Calculated properties

SnTiMn2 (space group Fm-3m); DFT (r2SCAN); magnetic moment per formula unit: 5.14 μB
Y3Ir2Ge6 (space group Immm); DFT (r2SCAN); magnetic moment per formula unit: 0.00 μB